[r2SCAN] Ca2Y3Si3 [P63/mcm]: magnetic moment = 0.1 μB per atom
[PBEsol] ordered Sc₀.₅Al₀.₅N [P4/mmm], (110) facet, 8.7 Å film: computed band gap = 1.3 eV